Simulation summary

r2SCAN+rVV10 gives ordered MgI0.5Br1.5 (P-3m1, No. 164) a mean electron mass of 0.30 m_e.